Calculated properties

[PET-OMat-S (machine-learned potential)] CeAlSi (I41md): unit cell volume (12 atoms) = 256.5 Å³, volume per atom = 21.38 Å³
[r²SCAN] Ho3GaO6 (Cmc21): unit-cell volume (40 atoms) = 520.0 Å³
[r2SCAN+rVV10] Pb5I2F8 (R3m): unit-cell volume (hexagonal axes, Z = 3) = 894.2 Å³
[r²SCAN] molybdenum disilicide (Fddd): volume of the conventional unit cell = 319.2 Å³, number of formula units Z = 8